DFT results

crystal & space group & theory & EFG V$_{zz}$ (Th) [×10²¹ V/m²] & Th quadrupolar asymmetry parameter η$_Q$ & Th NQCC (absolute value) [MHz] & highest zero-field quadrupole resonance frequency of the Th nuclei [MHz] & EFG V$_{zz}$ (Ge) [×10²¹ V/m²] & Ge quadrupolar asymmetry parameter η$_Q$ \\
\hline
ThGeTe & I4/mmm & r2SCAN+rVV10 & 5.93 & 0.00 & 446 & 134 & -21.8 & 0.74 \\